{"formula": "Mg3ZnTe4", "sg": "P-43m, no. 215", "xc": "GW (G₀W₀@r2SCAN)", "calculated minimum direct band gap [eV]": 3.49, "VBM quasiparticle weight Z": 0.78, "QP renormalization factor Z_CBM": 0.81, "calculated band gap in the presence of spin-orbit coupling [eV]": 3.23, "calculated direct gap Eg,dir with spin-orbit coupling included [eV]": 3.23}